With DFT (r2SCAN), we obtain for Zr2AsTe in P63/mmc a Re εr at 633 nm wavelength of 2.3 and an ε″(633 nm) of 14.
Calculations on RhPd5In2 in Pbam with DFT (r2SCAN) yield a Re εr at 633 nm wavelength of -12 and an ε″(633 nm) of 26.